Simulation summary

DFT-r2SCAN run on HT-clinoenstatite magnesium metasilicate finished: formation enthalpy = -3.06 eV/atom; vs measured: MgSiO3 (enstatite, Pbca): formation enthalpy = -1545.1 kJ/mol (298 K)
DFT-r2SCAN run on NiCu5Au4 (P4/mmm, No. 123) finished: real part of the relative permittivity at 633 nm = -11, imaginary part of the relative permittivity at 633 nm = 11
DFT-HSE06 run on AgHgNiF6 (C2/c, No. 15) finished: largest unsigned sphere-projected magnetic moment among nickel sites = 1.73 Bohr magnetons, largest unsigned sphere-projected magnetic moment among silver sites = 0.61 Bohr magnetons
r2SCAN+rVV10 run on P63/mmc Re(0001) on Pm-3m SrZrO3(110) finished: shortest interatomic distance across the interface = 2.10 Å, dipole-induced potential shift at the interface = 1.89 eV
DFT-r2SCAN run on BiSc4Te2Se (P2/m, No. 10) finished: Bi 6s electron count per atom (filled states) = 1.6, DOS-weighted average of E − EF over occupied Bi 6s states = -11.66 eV, Bi 6p electron count per atom (filled states) = 4.0, DOS-weighted average of E − EF over occupied Bi 6p states = -3.05 eV, Sc 3d electron count per atom (filled states) = 1.9, DOS-weighted average of E − EF over occupied Sc 3d states = -2.71 eV
r2SCAN+rVV10 run on Ba2HfZrS6 (Fm-3m, No. 225) finished: pressure coefficient of the band gap dE_g/dP = -19.5 meV/GPa, computed derivative of the band gap with respect to ln V = 1.60 eV, computed volume deformation potential of the minimum direct band gap = 1.60 eV, B = 81.9 GPa
DFT-HSE06 run on scandium digermanide (ScGe2) (Cmcm, No. 63), +2.25% shear strain between [100] and [001] finished: D(E) averaged from about 0.2 eV below to about 0.2 eV above EF = 0.316 states/eV per atom, strain energy per atom = 2.375 meV per atom, shear component of the stress tensor = 1.896 GPa
DFT-HSE06 run on Rb2MgH4 (I4/mmm, No. 139) (remark: doubtful: it includes the strain energy of another functional's geometry) finished: formation enthalpy = -0.26 eV/atom
r2SCAN with HSE06 band edges run on crystalline PdTa–HfO2 interface, interfacial oxygen 7 nm⁻² (remark: a learned potential made the glass; doubtful) finished: EF − Ev at the interface = 3.477 eV
r2SCAN+rVV10 run on Au4SnBi2Sb (I4/mmm) finished: second-order elastic constant C11 = 182 GPa, second-order elastic constant C12 = 42.2 GPa, second-order elastic constant C13 = 43.3 GPa, second-order elastic constant C33 = 178 GPa, second-order elastic constant C44 = 5.4 GPa, second-order elastic constant C66 = 3.9 GPa
DFT-r2SCAN run on Y2Tl3 (P4/m, No. 83) (remark: with spin-orbit coupling) finished: energy relative to competing phases = 36 meV per atom
DFT-r2SCAN run on FeNb4S8 (P63/mmc, No. 194), Fe_Nb + Nb_Fe antisite pair, charge: 0 finished: formation energy of a close antisite pair = 1.65 eV
DFT-r2SCAN run on Pd12AuGe3 (P4/mmm, No. 123) finished: crystal density = 11.67 g/cm^3, mean NN distance = 2.706 Å, a = 3.922 Å, c = 15.66 Å, mean Ge-site bond distance (CN = 12) = 2.757 Å
r2SCAN shifted to the HSE06 gap run on Zn2GeAs4 (Pnma, No. 62) finished: zero-frequency electronic refractive index = 3.60, high-frequency dielectric constant = 12.9, optical constant n at 589 nm = 4.25, long-wavelength birefringence = 0.030, Δn(589 nm) = 0.594, threshold energy for direct absorption of 1 per micrometer = 1.37 eV
DFT-r2SCAN run on Ga4Al3 (P63/m) finished: ε2^inter(3 eV) = 9.0, ε2^inter(5 eV) = 2.2
DD-RSH-CAM run on Cd3Te2Se (Cc, No. 9), point defect V(Se) finished: (+2/0) defect level above the top of the valence band = 1.07 eV, (+2/0) defect level below the bottom of the conduction band = 0.80 eV
rVV10 run on NaTaOCl4 (C2, No. 5) (remark: doubtful) finished: reciprocal of the direction-averaged inverse hole effective mass = 1.933 m₀
HSE06 + SOC run on In0.25Ga0.75As0.3125P0.6875/In0.375Al0.625P on GaAs(001) finished: conduction band step from In0.25Ga0.75As0.3125P0.6875 to In0.375Al0.625P = -0.0908 eV, valence band step from In0.375Al0.625P to In0.25Ga0.75As0.3125P0.6875 = 0.524 eV, computed energy gap of In0.25Ga0.75As0.3125P0.6875 = 1.71 eV, computed energy gap of In0.375Al0.625P = 2.14 eV
DFT-HSE06 run on Na2Ti2Si2O9 (Pbcn, No. 60) finished: computed band gap = 5.09 eV
r2SCAN+rVV10 run on Zr-ended CaZrO3 (010) with a CoAl (110) overlayer (remark: this method failed a lab check: a work of adhesion's change between two substrates) finished: ideal work of separation = 1.42 J/m2, work of adhesion Wad (at most 2γ_metal) = 1.42 J/m2, wetting angle θ = 118 °
DFT-r2SCAN run on Ti4Zn3Al2 (C2/m) finished: electric field gradient Vzz at Al = -3.12 ×10²¹ V/m², Al quadrupolar asymmetry parameter ηQ = 0.39, magnitude of e²qQ/h at the Al site = 11.0 MHz, max. NQR freq. (Al) = 3.22 MHz
DFT-r2SCAN run on Ca3Au4Sn4 (Immm, No. 71) finished: CIE 1976 lightness = 79, CIE 1976 a* coordinate = 1, yellowness (b*) = 0.00, C*ab = 1
HSE06 + SOC run on LuYO2(O2) (Cm), electrons finished: thermoelectric power (TEP) at 300 K with doping of 1e+18 per cubic centimetre = -686 μV K⁻¹, thermoelectric power (TEP) at 300 K with doping of 1e+19 per cubic centimetre = -489 μV K⁻¹, thermoelectric power (TEP) at 300 K with doping of 1e+20 per cubic centimetre = -297 μV K⁻¹, thermoelectric power (TEP) at 300 K with doping of 1e+21 per cubic centimetre = -135 μV K⁻¹
r2SCAN with HSE06 band edges run on silver(I) selenite (Ag2SeO3) (P21/c, No. 14), point defect F(O), site 4e at 0.31 0.22 0.81, in equilibrium with the phases into which the crystal would decompose finished: ΔEf(q = +1) with the Fermi energy at the VBM = -0.89 eV, ΔEf(q = 0) with the Fermi energy at the VBM = 1.21 eV, ΔEf(q = -1) with the Fermi energy at the VBM = 3.36 eV